First-principles data

When TaNbWCo9 (Amm2) is calculated with r²SCAN, the D(E) averaged from about 0.4 eV below to about 0.4 eV above EF is 0.768 states/eV per atom.